Computed values

According to VASP (HSE06 single points, Freysoldt), fourfold vacancy in HfO2 at Δμ(O) = −4.33 eV (remark: Fermi level 2 eV below the conduction edge) has a defect formation energy of 2.22 eV.